Calculated properties

DFT-r2SCAN gives layered perovskite Sr2RuO4 an E_hull of 0.0 meV atom⁻¹, an atomisation energy per atom of 5.39 eV atom⁻¹, an electronic DOS g(E_F) of 0.22 per eV per atom, a Sommerfeld parameter γ from the bare DOS at E_F of 3.64 mJ/(mol K²) and a D_calc of 5.88 g/cm3. In the lab, it shows a Sommerfeld coefficient of 38.99 mJ/(mol K²) (K2NiF4-type, specific heat) and a density of 5.911 g/cm³ (K2NiF4 type).